Computed values

- lanthanum sulfate (No. 167): r2SCAN nearest neighbours (S–O) 1.47 Å, nearest neighbours (La–O) 2.39 Å
- Ti<sub>6</sub>CSb<sub>2</sub> (No. 139): r2SCAN nearest neighbours (Ti–C) 2.13 Å, nearest neighbours (Ti–Sb) 2.90 Å
- TlUSbO6 (Imma): r2SCAN nearest neighbours (Sb–O) 1.97 Å, nearest neighbours (U–O) 2.06 Å, nearest neighbours (Tl–O) 2.61 Å
- Rb<sub>2</sub>TaSeCl<sub>5</sub> (No. 107): r²SCAN+rVV10 nearest neighbours (Ta–Se) 2.33 Å, nearest neighbours (Ta–Cl) 2.40 Å, nearest neighbours (Rb–Se) 3.51 Å
- KAl<sub>9</sub>O<sub>14</sub> (No. 14): r2SCAN nearest neighbours (Al–O) 1.73 Å, nearest neighbours (K–O) 2.85 Å
- Cr<sub>2</sub>Ga (No. 139): r2SCAN nearest neighbours (Cr–Cr) 2.55 Å, nearest neighbours (Cr–Ga) 2.63 Å
- Ta<sub>2</sub>GaN (No. 194): r2SCAN nearest neighbours (Ta–N) 2.20 Å, nearest neighbours (Ta–Ga) 2.79 Å
- Mg<sub>2</sub>Ag<sub>9</sub>Sn (No. 123): r2SCAN nearest neighbours (Ag–Ag) 2.89 Å, nearest neighbours (Mg–Ag) 2.90 Å, nearest neighbours (Ag–Sn) 2.96 Å
- Fr<sub>2</sub>Rh<sub>3</sub>O<sub>4</sub> (No. 69): r2SCAN nearest neighbours (Rh–O) 2.03 Å, nearest neighbours (Fr–O) 3.26 Å
- aluminum vanadate (No. 13): r2SCAN nearest neighbours (V–O) 1.76 Å, nearest neighbours (Al–O) 1.86 Å
- Ba<sub>3</sub>Ga<sub>2</sub>As<sub>4</sub> (No. 12): r²SCAN+rVV10 nearest neighbours (Ga–As) 2.40 Å, nearest neighbours (Ba–As) 3.18 Å
- Ti<sub>3</sub>GeN (No. 63): r2SCAN nearest neighbours (Ti–N) 2.08 Å, nearest neighbours (Ti–Ge) 2.60 Å